Task: estimate the r2SCAN+U result for trigonal calcium vanadium oxide Ca2VO3 (P-3m1).
Answer: calcium electric field gradient (V_zz) -0.91 ×10²¹ V/m², quadrupole asymmetry parameter for calcium 0.13, absolute value of eQV_zz/h at the calcium nucleus 0.902 MHz, highest-frequency Ca NQR line 0.193 MHz, vanadium electric field gradient (V_zz) 1.03 ×10²¹ V/m² and quadrupole asymmetry parameter for vanadium 0.24